First-principles data

Within r²SCAN, Ga2IrSr [No. 194] is found to have a bulk elastic modulus of 78 GPa. Within r2SCAN+rVV10, InScSe2 [No. 166] is found to have a bulk elastic modulus of 48 GPa.